Simulation summary

Within r2SCAN+rVV10, RhTeAt (C2/m) is found to have a valence-band hole effective mass at an angle of 8° to the reciprocal axis a* of 0.61 m0, a m_h* along b of 1.1 m0 and a valence-band hole effective mass at an angle of 8° to c of 1.7 m0.

Within DFT (r2SCAN), Ga2Sr3 (C2/c) is found to have a bare conduction-electron plasma energy E_p of 2.18 eV, a minimum unscreened ħω_p over polarizations of 2.06 eV, a lowest plasmon energy of 10.57 eV, a plasmonic quality factor −ε_1/ε_2 at 633 nm of 0.47, a solar absorptance at zero transmittance of 46 % and a visible light transmission (VLT) through a 10 nm film of 41 %.

Within DFT (r2SCAN), PdCoP (Pnma) is found to have a bulk modulus B_0 of 202 GPa.

HfMnKS3 (Cmcm) was studied in DFT (r2SCAN), where its E_form equals -1.51 eV per atom.

AlCoFe6 (P4/mmm) was studied in DFT (r2SCAN), where its ρ equals 7.37 g/cm³, its energy above the lowest-energy combination of other phases equals 23 meV per atom, its cohesive energy equals 4.68 eV per atom and its density of states at the Fermi level equals 0.39 per eV per atom.

PtFeO2 (R-3m) was studied in hybrid DFT (HSE06), where its maximum absolute local magnetic moment on Fe (atomic-sphere integration) equals 3.99 μB.

Within r2SCAN + SOC, valence-band holes in D024 Pd3Hf (P6_3/mmc) (remark: The undoped crystal's own electrons and holes change the coefficient by 10 μV/K or more up to 10²¹ per cm³ at 300 K, up to 10²¹ at 600 K and up to 10²¹ at 900 K, and the second set's often at heavier doping and lower temperature too. Those values hang on the overlap, and on giving electrons and holes the same relaxation time. HSE06 gives these bands no gap) is found to have a thermopower at 900 K for a doping level of 1e+18 cm⁻³ of 7 uV/K, a thermopower at 900 K for a doping level of 1e+19 cm⁻³ of 7 uV/K, a thermopower at 900 K for a doping level of 1e+20 cm⁻³ of 7 uV/K and a thermopower at 900 K for a doping level of 1e+21 cm⁻³ of 9 uV/K.

NbTl2FrSe2S2 (Fmm2) was studied in DD-r2SCANH, where its theoretical bandgap equals 3.00 eV.

GaCuLa2Sb (P4/mmm) was studied in DFT (PBEsol), where its minimum optical phonon frequency ω_min at the Γ point (imaginary modes negative) equals 20.23 cm^-1.

Within DFT (PBEsol), SnAg2AsSe2S2 (P1) (SL with (m, n) = (1, 1)) is found to have an electronic DOS in a window of about ±0.4 eV centered on the Fermi energy of 0.366 states/eV per atom.

Within DFT (r2SCAN), Rh3La7 (P6_3mc) is found to have a CIELAB lightness of 81, a color coordinate a* of 0.00, a b* of 6 and a CIE 1976 a,b chroma of 6.

Cu2CaBaAs2 (P-3m1) was studied in DFT (r2SCAN), where its barium electric field gradient (V_zz) equals -8.13 ×10²¹ V/m², its asymmetry parameter of the electric field gradient at Ba equals 0.00, its size of the Ba NMR quadrupolar coupling C_Q equals 46.4 MHz, its position of the highest-frequency peak in the barium NQR spectrum equals 23.2 MHz, its calcium electric field gradient (V_zz) equals -0.20 ×10²¹ V/m² and its asymmetry parameter of the electric field gradient at Ca equals 0.00.